Calculated properties

tetragonal Cd1 Hg1 Mg2 S4 in I-42m, no. 121 / r2SCAN+rVV10, at 300 K with vibrations / phonon-corrected volume V at 300 K from the r2SCAN meta-GGA 23.97 Å³ per atom
FeON in I4/mmm / r2SCAN meta-GGA / E_hull 151 meV atom⁻¹ / cohesive energy 4.93 eV/atom / calculated density 4.51 g/cm3
α-anhydrous beryllium sulfate, at 600 kelvin / r2SCAN meta-GGA / median mean free path (MFP) of heat-conducting phonons 7.2 nm / thermal-conductivity-weighted median phonon group velocity 4.0 km s⁻¹ / median relaxation time of heat-carrying phonons 1.7 ps
hexagonal Mo1 N2 Zn1 in P63mc, no. 186 / HSE06 + SOC / m_e* 0.44 m₀
Sc2Pd3Au2 in C2/m / r2SCAN meta-GGA / worst-axis resistivity scaling figure of merit ρ_0 × λ 24.8 ×10⁻¹⁶ Ω m²
hcp technetium / r2SCAN+D4 / single-crystal elastic constant C33 585 GPa / single-crystal elastic constant C44 117 GPa / single-crystal elastic constant C66 128 GPa
RbBaUS4 in I4mm / r2SCAN+rVV10 shifted to the HSE06 gap / calculated absorption onset relative to the band gap 0.29 eV / absorption threshold for vertical transitions at α = 10 μm⁻¹ 2.85 eV / linear absorption coefficient (direct transitions, 589 nm) 0.00 per μm / η_max of an ideal 0.5 μm thick solar cell (direct transitions only) 12.1 %
hexagonal Li2O2 (dilithium peroxide) in P-62m, no. 189, Cl on the O site, reduced coordinates (0, 0, 0.31), position 2e / r2SCAN with HSE06 band edges / ZPL of the conduction-band-to-defect transition (initial charge state 0) 2.69 eV / d_FC (electron capture, initial charge state 0) 1.75 eV / average vibrational quantum for electron capture by a centre of charge 0 68 meV / Huang–Rhys factor (lower bound) for electron capture in the 0 charge state 25.9 / classical energy barrier to non-radiative electron capture by the defect in charge state 0 0.12 eV
Ca2CoReO6 in P21/c / PBEsol+U (remark: without LO-TO splitting) / ω_max(Γ) 769 1/cm
monoclinic Bi1 In1 S3 in P21/m, no. 11 / r2SCAN+rVV10 and r2SCAN / main Raman peak position 274 1/cm / integrated intensity of the strongest Raman line as a percentage of the total 30 / Raman scattering efficiency S of the strongest mode 4700 ×10⁻⁹ per cm per sr / sum of the scattering efficiencies of all Raman lines 16000 ×10⁻⁹ per cm per sr / isotropic average of the electronic dielectric tensor 8.96
BaMn2Te2S in Pmmn / r2SCAN+rVV10 / K_0 32 GPa
rhombohedral Ba1 Ge7 P12 in R-3, no. 148 / r2SCAN meta-GGA / hole Fröhlich coupling constant 0.58 / electron Fröhlich coupling constant 0.69
cubic Ag3 Nb1 Se4 in P-43m, no. 215 / r2SCAN+rVV10 and r2SCAN / main Raman peak position 173 1/cm / integrated intensity of the strongest Raman line as a percentage of the total 41 / Raman scattering efficiency S of the strongest mode 1600 ×10⁻⁹ per cm per sr / sum of the scattering efficiencies of all Raman lines 3800 ×10⁻⁹ per cm per sr / isotropic average of the electronic dielectric tensor 5.51
orthorhombic O4 Pb1 Pu1 in Pbcm, no. 57 / r2SCAN meta-GGA / valence-band effective DOS at 300 K 7.3e+20 cm^-3 / energy offset ΔE to the next same-spin valence band 0.00 eV / magnitude of the VBM offset between spin channels 0.16 eV
monoclinic B2 Mn1 O6 Sn2 in C2/m, no. 12, at 300 kelvin / r2SCAN+U+rVV10 / κ_L 3.3 W m⁻¹ K⁻¹ / isotopically pure lattice thermal conductivity 3.3 W m⁻¹ K⁻¹ / lattice thermal conductivity at a crystallite size of 100 nm 2.5 W m⁻¹ K⁻¹ / phonon thermal diffusivity D_ph 1.5 mm²/s / heat capacity at constant volume (C_v) 2.17 MJ/(m³ K) / mode-heat-capacity-weighted average anharmonic linewidth as a percentage of frequency 2.8
hexagonal Cr1 Fe1 Ir1 in P-6m2, no. 187 / r2SCAN meta-GGA / average volume per atom 13 Å³ per atom
BaMg2Zn2Ge2 in R-3m / r2SCAN meta-GGA / absolute value of eQV_zz/h at the magnesium nucleus 0.541 MHz / highest nuclear quadrupole resonance frequency of magnesium 0.162 MHz / Zn-site V_zz -1.06 ×10²¹ V/m² / η_Q(Zn) 0.00 / absolute value of eQV_zz/h at the zinc nucleus 3.13 MHz / highest nuclear quadrupole resonance frequency of zinc 0.940 MHz
monoclinic ordered FeSe0.5S1.5 in Pm, no. 6, at 300 kelvin / r2SCAN meta-GGA / a-axis lattice thermal conductivity of a single 100 nm grain 14 W m⁻¹ K⁻¹ / κ_L along b in a single 100 nm grain 24 W m⁻¹ K⁻¹ / phonon thermal conductivity in the c direction inside one 100 nm grain 14 W m⁻¹ K⁻¹
monoclinic Pd8 Se1 Te2 in C2/m, no. 12 / r2SCAN meta-GGA / density of states at the Fermi level with spin-orbit coupling 0.44 per eV per atom
NiSi2 in Fm-3m, -2.25% biaxial strain in the (110) plane, other dimensions held / r2SCAN meta-GGA / wavenumber of the lowest-lying optical phonon at the Brillouin zone centre (negative if imaginary) 337.2 1/cm / EPC constant λ 0.252 / average distance an electron travels between collisions at 300 K 15.35 nm
NaCrCl4 in C2/c / r2SCAN+U+rVV10 / valence-band effective DOS at 300 K 6.4e+19 cm^-3 / energy offset ΔE to the next same-spin valence band 0.07 eV / magnitude of the VBM offset between spin channels 0.11 eV
rhombohedral Ga1 Li1 O6 Sn2 in R3, no. 146 / r2SCAN meta-GGA / wavenumber of the lowest-lying optical phonon at the Brillouin zone centre (negative if imaginary) 159.1 1/cm / direction-averaged optical dielectric constant 3.946 / directionally averaged long-wavelength refractive index 1.987 / birefringence Δn (n_e − n_o) -0.016
Nb2OF8 in P2/c, interstitial H, in the growth that favours it most / r2SCAN+rVV10 with HSE06 band edges / formation energy (E_F = E_g/2) -0.33 eV
tetragonal Ag1 Al1 Pd4 in P4/mmm, no. 123 / r2SCAN meta-GGA / imaginary part of the interband dielectric function at 3 eV 11 / imaginary part of the interband dielectric function at 5 eV 5.6